DFT results

According to PBEsol, Y<sub>2</sub>Ag<sub>2</sub>Ga intermetallic (Cmmm) has a volume of the conventional unit cell of 214.8 Å³ and a number of atoms in the cell of 10.
According to r²SCAN+D3(BJ)+SOC, In3Ga2P2As3 (C2) has a volume of the conventional unit cell of 492.0 Å³ and a number of formula units Z of 2.
According to PBE, NaMnFeH<sub>7</sub> (sodium manganese iron hydride) (Imm2) has a volume of the unit cell (20 atoms) of 157.6 Å³.
At the r²SCAN level, PbAl<sub>2</sub>O<sub>4</sub> (lead aluminum oxide) (Ama2) shows a cell volume of 398.4 Å³ and a number of atoms in the cell of 28.
At the PBEsol level, Ti<sub>2</sub>Mo<sub>2</sub>SiB<sub>6</sub> (Cmmm) shows a unit-cell volume (22 atoms) of 204.8 Å³ and a volume per atom of 9.310 Å³.
According to r²SCAN, Mg<sub>2</sub>La<sub>2</sub>CuAgP<sub>4</sub> (Cm) has a cell volume of 427.6 Å³ and a number of formula units Z of 2.
According to r²SCAN, Ca4Zn (I4/mmm) has a volume of the conventional unit cell of 352.5 Å³ and a number of atoms in the cell of 10.
According to PET-OMat-S (machine-learned potential), SrAu2GeS2Se2 (C2) has a cell volume V (16 atoms) of 434.5 Å³.
At the PBEsol level, tetragonal BaTiO3 (P4mm) shows a unit-cell volume (Z = 1) of 63.46 Å³.
According to r²SCAN, BaYS2 (R-3m) has a unit cell volume (hexagonal axes, 12 atoms) of 311.2 Å³.
At the PET-OMat-S+D3(BJ) (machine-learned potential) level, PSeCl (P3m1) shows a cell volume of 66.57 Å³ and a number of atoms in the cell of 3.
According to BEEF-vdW, MnPd<sub>3</sub> intermetallic (R-3m) has a cell volume (hexagonal axes, 12 atoms) of 186.9 Å³.
According to PBEsol, ScPt<sub>8</sub> intermetallic (I4/mmm) has a unit cell volume of 273.6 Å³, a number of atoms in the cell of 18 and a volume per atom of 15.20 Å³.
According to r²SCAN, Ca2Sb2O7 (P-1) has a cell volume V of 328.2 Å³ and a number of atoms in the cell of 22.
According to r²SCAN, LiRhSi<sub>2</sub>O<sub>6</sub> (R3) has a cell volume (hexagonal axes, Z = 3) of 253.0 Å³.
According to r²SCAN, WIr<sub>2</sub>Zn intermetallic (Pmm2) has a unit-cell volume (4 atoms) of 57.92 Å³.